UPdSi in Pnma; r²SCAN; PDOS(EF) of uranium 6d orbitals per eV per atom of U: 0.34; PDOS(EF) of uranium 5f orbitals per eV per atom of U: 1.39; PDOS(EF) of palladium 4d orbitals per eV per atom of Pd: 0.17; PDOS(EF) of silicon 3p orbitals per eV per atom of Si: 0.26
intermetallic Zr2Ti5Ni2Al in P4/mbm, No. 127; r²SCAN; wavelength at the reflectance minimum: 410 nm; reflectivity at the dip: 50 %
BeSiN2(010) [Pna21]/CdTe(110) [F-43m]; r2SCAN+rVV10; W_sep: 0.41 J/m2; d_min (film–substrate): 2.28 Å; interface dipole Δ: 0.49 eV
intermetallic Ru3PtNi2 in Pmma, No. 51; r²SCAN; a: 3.721 Å; lattice constant b: 3.765 Å; unit-cell parameter c: 11.04 Å; ρ: 13.21 g/cm³; nearest-neighbor distance averaged over all atoms: 2.583 Å; shortest interatomic distance d_min: 2.544 Å
Sc4GaCSb in Cmcm; r²SCAN; total DOS at the Fermi energy calculated with SOC: 0.10 per eV per atom
C8H7ClO2S in P21/c, No. 14; r2SCAN+rVV10; V/N: 10.6 Å³/atom
wolframite-type magnesium tungstate; r²SCAN; electric field gradient Vzz at Mg: 0.45 ×10²¹ V/m²; ηQ(Mg): 0.23; magnitude of CQ(Mg): 2.17 MHz; highest NQR transition frequency for Mg: 0.644 MHz; electric field gradient Vzz at W: 20.0 ×10²¹ V/m²; ηQ(W): 0.68
SnGeSi4N8 in Pm, +0.5% uniaxial strain along [100]; HSE06@PBE; computed energy band gap: 4.27 eV
Pb5GeCl12 in C2/m; r2SCAN+rVV10; electric field gradient Vzz at Ge: 2.17 ×10²¹ V/m²; ηQ(Ge): 0.04; magnitude of CQ(Ge): 10.3 MHz; highest NQR transition frequency for Ge: 1.72 MHz
TaSi in Pnma; r²SCAN; lowest q = 0 optical phonon frequency ν_opt (minus sign if imaginary): 100.5 cm-1
K3Ho(PO4)2 (001) in P21/m, No. 11, outermost layer O, subsurface K, from the bulk band edges; HSE06 (remark: 4f levels left out); E_vac − E_VBM: 5.47 eV
SnV2S5Te in P3m1, No. 156, +1% biaxial strain parallel to (0001); HSE06+D3(BJ); magnetization M: 0.22 Bohr magnetons per atom
lanthanum rhenium oxide (La2Re2O7) in Fd-3m, No. 227; r²SCAN; modulus of elasticity in shear: 81 GPa; Young's modulus: 214 GPa
intermetallic TiNb2Sn in P4/mmm, No. 123; r²SCAN; real relative permittivity (n² − k²) at 633 nm: 1.9; imaginary part of the dielectric function at 633 nm: 26
La3CuGeS7 in P63, No. 173, substitutional Nd on the La site (Nd_La); r2SCAN with HSE06 band edges (remark: further charges may be stable); number of unpaired electrons outside 4f shells in charge state +1: 1; number of unpaired electrons outside 4f shells in charge state 0: 0.00; number of unpaired electrons outside 4f shells in charge state -2: 0.00
CuAgHgSnSe4 in I-4; HSE06; computed energy band gap: 0.25 eV
4H-SiC–amorphous Ga0.7Al0.3O0.91N0.39 interface; r2SCAN with hybrid band edges (remark: a learned potential made the glass); Ev(4H-SiC) - Ev(Ga0.7Al0.3O0.91N0.39): 1.63 eV
film of Eu on O-terminated diamond(001); r2SCAN with HSE06 band edges (remark: this method failed its lab check); n-type SBH: 3.31 eV; p-type SBH: 1.99 eV
silver protactinium vanadium oxide (AgPaV2O8) in P-3m1, No. 164; r²SCAN; in-plane electron effective mass m*ab: 1.6 m₀; electron effective mass along c: 30 m₀
Ca2Nb2O7 in P21; r²SCAN; electronic part of the relative permittivity (εel): 4.47; ionic contribution to the dielectric constant: 31.5; n: 2.11; birefringence δ: 0.119; sub-bandgap reflectance: 0.128; electronic part of the polarisability (αel): 17.9 Å³ per formula unit [experiment: refractive index 2.17 (single crystal, greatest principal value)]
cesium magnesium hydride (Cs4Mg3H10) in Cmce, No. 64, substitutional Sr on the Cs site (Sr_Cs), at (0, 0.05, 0.36), Wyckoff 8f; r2SCAN with HSE06 band edges (remark: further charges may be stable); unpaired electron number in the q = +1 state: 0.00; unpaired electron number in the q = 0 state: 1
cobalt iron selenide (CoFeSe2) in P-4m2, No. 115; HSE06; computed energy band gap: 1.60 eV
copper mercury nickel fluoride (CuHg2NiF8) in P-1, No. 2; r2SCAN+U; electric field gradient Vzz at Cu: -17.1 ×10²¹ V/m²; ηQ(Cu): 0.04; magnitude of CQ(Cu): 91.2 MHz; highest NQR transition frequency for Cu: 45.6 MHz; electric field gradient Vzz at Ni: -4.31 ×10²¹ V/m²; ηQ(Ni): 0.93
hafnium tin oxide (Hf3SnO8) in P-4m2, No. 115; MACE-MPA-0 (machine-learned potential); V/N: 11.4 Å³/atom
zirconium titanium nitride (ZrTi3N3) in C2/m, No. 12, (31-2) facet; r²SCAN; surface energy: 1.62 J/m2
RbAgZrSeS2 in P21/m; r2SCAN+rVV10; RMS atomic displacement (S, a axis, 298 K): 0.099 Å; rms vibrational amplitude of S in the b direction at 298 K: 0.087 Å; square root of the c-axis mean-square displacement (MSD) of S at 298 K: 0.102 Å
211 MAX phase Nb2AlC, substitutional Pt on the Nb site (Pt_Nb), site fraction 1/16; HSE12+SOC; near-Fermi-level density of states (DOS, window half-width ≈ 0.4 eV): 0.284 states/eV per atom
MgCdZnHgTe4 in Pmm2, No. 25; PET-OMAD-S (machine-learned potential); V/N: 32.5 Å³/atom
MnFe7 in I4/mmm, (104) surface; r²SCAN; workfunction: 4.06 eV
lithium aluminum nitride in Ia-3, No. 206, Al-on-Li antisite defect (Al_Li), defect formation energy minimized over growth conditions; r2SCAN with HSE06 band edges (remark: further charges may be stable); formation energy in the +2 charge state with the Fermi level at the valence band maximum: -3.54 eV
Mn3FeO8 in R-3m; r2SCAN+U+rVV10; electron effective mass mn* (density of states): 1.4 m₀; effective density of states at the conduction band edge at room temperature: 4.1e+19 per cm³; splitting between the lowest CB and the next like-spin CB: 0.44 eV; E_CBM(opposite spin) − E_CBM: 0.29 eV; hole effective mass: 2.6 m₀; hole density-of-states effective mass: 2.7 m₀
CrUMoO6 in P-31c; HSE06; largest magnitude of the magnetisation integrated over one Cr-centred atomic sphere: 2.46 μ_B; largest magnitude of the magnetisation integrated over one Mo-centred atomic sphere: 1.74 μ_B; largest magnitude of the magnetisation integrated over one U-centred atomic sphere: 0.27 μ_B